DFT results

AgMg11La (C2/m, No. 12) was studied in r2SCAN, where its elastic constant (C11) equals 85.3 GPa, its elastic constant (C12) equals 19.6 GPa, its elastic constant (C13) equals 21.3 GPa, its elastic constant (C22) equals 83.5 GPa, its elastic constant (C23) equals 29.3 GPa and its elastic constant (C33) equals 81.8 GPa.
Conduction electrons in ordered CdTe0.25S0.75 (R3m, No. 160) was studied in r²SCAN + SOC (remark: The undoped crystal's own electrons and holes change the coefficient by 10 μV/K or more up to 10¹⁸ per cm³ at 300 K, up to 10¹⁹ at 600 K and up to 10¹⁹ at 900 K, and the second set's often at heavier doping and lower temperature too. Those values hang on the gap, and on giving electrons and holes the same relaxation time. r2SCAN usually makes a gap too narrow. HSE06 gives these bands a gap of 0.37 eV), where its highest power factor over relaxation time (with a coefficient of at least 100 microvolt per K, 300 K) equals 1.1 ×10¹⁰ W/(m K² s), its highest power factor over relaxation time (with a coefficient of at least 100 microvolt per K, 600 K) equals 3.4 ×10¹⁰ W/(m K² s) and its highest power factor over relaxation time (with a coefficient of at least 100 microvolt per K, 900 K) equals 6.4 ×10¹⁰ W/(m K² s).
Within PBEsol, AuTi2 (I4/mcm, No. 140) is found to have a density of states within about 0.2 eV of the Fermi level of 1.345 states/eV per atom, an elastic constant C11 of 184.7 GPa, an elastic constant C12 of 138.3 GPa, an elastic constant C13 of 89.24 GPa, an elastic constant C33 of 297.0 GPa and an elastic constant C44 of 47.84 GPa.
Mn3Ir (P4/mmm) was studied in r2SCAN, where its states at the Fermi level per eV per atom of its element (Mn 3d) equals 0.32 and its states at the Fermi level per eV per atom of its element (Ir 5d) equals 0.37.
Holes in the valence band of Ba2S3 (I41md, No. 109) was studied in HSE06 + SOC, where its Seebeck coefficient at 300 K (doping 1e+18 per cm³) equals 634 μV/K, its Seebeck coefficient at 300 K (doping 1e+19 per cm³) equals 436 μV/K, its Seebeck coefficient at 300 K (doping 1e+20 per cm³) equals 238 μV/K and its Seebeck coefficient at 300 K (doping 1e+21 per cm³) equals 59 μV/K.
Within r²SCAN+rVV10 shifted to the HSE06 gap, PmNaSe2 (R-3m, No. 166) is found to have a refractive index at 589 nm (across c) of 2.62 and a refractive index at 589 nm (along c) of 2.44.
Within r2SCAN, YHSe (P-6m2, No. 187) (remark: signs depend on the cell's orientation) is found to have a piezoelectric stress coefficient (e22) of 0.30 C/m².
Within AM05, Zr3CdO (Cmcm, No. 63) is found to have a density of states within about 0.2 eV of the Fermi level of 0.684 states/eV per atom.
vanadium antimonate (I41md, No. 109) (start: HSE06) was studied in spin-polarised G₀W₀@HSE06 (with r²SCAN+U's spin-orbit coupling added), where its band gap by G0W0 from HSE06 with spin-orbit coupling equals 2.16 eV, its splitting of the conduction edge between the spins by G0W0 from HSE06 with spin-orbit coupling equals 0.27 eV and its margin from the conduction edge up to the lowest empty d level by G0W0 from HSE06 with spin-orbit coupling equals 1.14 eV.
I4/mmm In(001) on Fm-3m ScSb(100) was studied in r²SCAN+rVV10, where its work of separation equals 0.797 J/m², its shortest distance across equals 2.94 Å and its contact potential equals -0.205 eV.
GaBiSc2O (P4/mmm, No. 123) was studied in MACE-MPA-0 (machine-learned potential), where its volume equals 19 Å³ per atom.
orthorhombic perovskite-type SrHfO3(001) with a Ti(0001) overlayer was studied in r²SCAN+rVV10, where its spacing equals 1.16 Å.
A promethium-for-barium substitution in W2Ba3O9 (R-3c, No. 167) was studied in HSE06 (remark: 4f levels left out), where its transition level above valence band (+1/-1) equals 3.93 eV and its transition level below conduction band (+1/-1) equals 1.08 eV.
CoFr3F6 (P-1, No. 2) was studied in r²SCAN+U, where its calculated band gap equals 2.6 eV.
Sc4Co2RuGa (R-3m) was studied in r2SCAN, where its formation energy equals -0.5 eV per atom.
MnZr4P6O24 (R-3, No. 148) (absolute temperature 300 K) was studied in r²SCAN+U, where its median free path (heat carriers) equals 18 nm, its median speed (heat carriers) equals 3.1 km/s and its median lifetime (heat carriers) equals 3.3 ps.
Within r²SCAN and r²SCAN+rVV10, Zn3CdSe4 (Amm2, No. 38) is found to have an electronic permittivity of 6.47, an ionic permittivity of 3.14, a refractive index of 2.54, a birefringence of 0.008, a reflectance below the gap of 0.190 and an electronic polarisability of 29.4 Å³ per formula unit.
Within r2SCAN, AlPdTh (P-62m, No. 189) is found to have a permittivity at 633 nm (ε1) of -2.0 and a permittivity at 633 nm (ε2) of 25.
Within r²SCAN+rVV10, In2Sc3Te6 (C2/m, No. 12) is found to have a nearest neighbours (Sc–Te) of 2.91 Å and a nearest neighbours (In–Te) of 3.17 Å.
In2AlMnCa (P4/mmm, No. 123) was studied in HSE06 (remark: not the ground state; doubtful: it includes the strain energy of another functional's geometry), where its formation energy equals 0.3 eV per atom.
yttrium oxytelluride (Fddd, No. 70) (absolute temperature 300 K) was studied in r2SCAN, where its frequency below which heat is carried (50%) equals 62 cm-1 and its frequency below which heat is carried (90%) equals 178 cm-1.
Within SevenNet-0 (machine-learned potential), ordered Mg0.75Hg0.25O (Pmmm, No. 47) is found to have a volume of 11 Å³ per atom.
Within Eliashberg theory (on r²SCAN's linear response, with PBEsol's spin-orbit correction), ZrHfN2 (R-3m, No. 166) is found to have a Sommerfeld coefficient γ in r2SCAN, with any correction for spin-orbit coupling of 5.48 mJ/(mol K²), a superconducting temperature by anisotropic Eliashberg theory in r2SCAN, with any correction for spin-orbit coupling of 13.5 K, an electron-phonon coupling λ of 0.874, a superconducting temperature by isotropic Eliashberg theory in r2SCAN, with any correction for spin-orbit coupling of 12.7 K, a spread of the superconducting gap over the Fermi surface in r2SCAN, with any correction for spin-orbit coupling of 47 % and a London penetration depth without defects in r2SCAN, with any correction for spin-orbit coupling of 35 nm.
Within r2SCAN, thorium(IV) silicate (I41/amd, No. 141) is found to have a lattice thermal conductivity in r2SCAN at 300 K in the best direction of 17.77 W/(m K).
Within r²SCAN + SOC, Dy2B4C (Immm, No. 71) (remark: The undoped crystal's own electrons and holes change the coefficient by 10 μV/K or more up to 10²¹ per cm³ at 300 K, up to 10²¹ at 600 K and up to 10²¹ at 900 K, and the second set's often at heavier doping and lower temperature too. Those values, of which some even have their sign reversed, hang on the overlap, and on giving electrons and holes the same relaxation time. r2SCAN can close a real gap) is found to have a undoped Seebeck coefficient (a, 300 K) of -5 μV/K, a undoped Seebeck coefficient (a, 600 K) of -8 μV/K, a undoped Seebeck coefficient (a, 900 K) of -9 μV/K, a undoped Seebeck coefficient (b, 300 K) of 0 μV/K, a undoped Seebeck coefficient (b, 600 K) of -1 μV/K and a undoped Seebeck coefficient (b, 900 K) of -1 μV/K.
Within r²SCAN+rVV10, F-43m BP(100) on P4/nmm NdOBr(001) is found to have a shortest distance across of 3.30 Å.
Within r²SCAN+rVV10, TiBi4 (Ibam) is found to have a reflectance (450 nm) of 58 %, a reflectance (550 nm) of 62 %, a reflectance (633 nm) of 61 % and a reflectance (650 nm) of 61 %.
Within r²SCAN+rVV10, Si4O10 (P1, No. 1) is found to have a magnetic moment of 0.1 μB per atom.
V6RhSi (Pm-3) was studied in PET-OMAD-S (machine-learned potential) (remark: without LO-TO splitting), where its highest zone-center phonon equals 341 cm⁻¹.
Am4Cu4K2S9 (C2/m, No. 12) was studied in r2SCAN, where its states at the Fermi level equals 0.46 per eV per atom.
Within PET-OMAD-S (machine-learned potential), InZnBa2 (Fm-3m, No. 225) is found to have a lowest optical phonon at the zone centre (negative if imaginary) of 50.07 cm⁻¹.
Bi2Rh2Ba (P21/m, No. 11) was studied in r²SCAN+rVV10 (remark: metallic, and in good metals electrons carry most of the heat), where its bulk over shear modulus equals 3.52, its longitudinal sound speed equals 3.41 km/s, its transverse sound speed equals 1.55 km/s, its mean sound speed equals 1.75 km/s, its Debye temperature equals 179 K and its minimum lattice thermal conductivity equals 0.43 W/(m K).